Simulation summary

DFT (r2SCAN) predicts that LaPtCuSi2 (I-4m2) has a C11 of 217 GPa, a C12 of 64.6 GPa, a C13 of 101 GPa, a C33 of 210 GPa, a C44 of 81.8 GPa and a C66 of 52.7 GPa.